DFT results

- tetragonal BN3Sr3 in No. 123: r2SCAN + spin-orbit coupling (remark: The undoped crystal's own electrons and holes change the coefficient by 10 μV/K or more up to 10¹⁸ per cm³ at 900 K, and the second set's often at heavier doping and lower temperature too. Those values hang on the gap, and on giving electrons and holes the same relaxation time. r2SCAN usually makes a gap too narrow. HSE06 gives these bands a gap of 1.30 eV) intrinsic σ/τ along the a axis at 600 K 0.0013 ×10¹⁸ per Ω m s, intrinsic σ/τ along the a axis at 900 K 0.037 ×10¹⁸ per Ω m s, intrinsic c-axis conductivity per unit relaxation time (σ_c/τ) at T = 600 K 0.0016 ×10¹⁸ per Ω m s, intrinsic c-axis conductivity per unit relaxation time (σ_c/τ) at T = 900 K 0.045 ×10¹⁸ per Ω m s
- monoclinic ordered Zr0.5Ti0.5Se2 in No. 10: r2SCAN + spin-orbit coupling (remark: The undoped crystal's own electrons and holes change the coefficient by 10 μV/K or more up to 10¹⁹ per cm³ at 300 K, up to 10²⁰ at 600 K and up to 10²⁰ at 900 K, and the second set's often at heavier doping and lower temperature too. Those values hang on the overlap, and on giving electrons and holes the same relaxation time. r2SCAN can close a real gap. HSE06 gives these bands a gap of 0.23 eV) σ/τ (no doping, third principal direction, T = 300 K) 1.5 ×10¹⁸ per Ω m s, σ/τ (no doping, third principal direction, T = 600 K) 4.3 ×10¹⁸ per Ω m s, σ/τ (no doping, third principal direction, T = 900 K) 8.4 ×10¹⁸ per Ω m s
- orthorhombic ordered Sr0.5Ca1.5Ge in No. 26: r2SCAN + spin-orbit coupling (remark: The undoped crystal's own electrons and holes change the coefficient by 10 μV/K or more up to 10¹⁸ per cm³ at 600 K and up to 10¹⁹ at 900 K, and the second set's often at heavier doping and lower temperature too. Those values, of which some even have their sign reversed, hang on the gap, and on giving electrons and holes the same relaxation time. r2SCAN usually makes a gap too narrow. HSE06 gives these bands a gap of 0.81 eV) ratio of electrical conductivity to relaxation time at 600 K without doping 0.0071 ×10¹⁸ per Ω m s, ratio of electrical conductivity to relaxation time at 900 K without doping 0.12 ×10¹⁸ per Ω m s